Calculated properties

WSn2 (space group P6222) / PET-OMAD-S (machine-learned potential) / unit cell volume (9 atoms): 172.0 Å³ / volume per atom: 19.11 Å³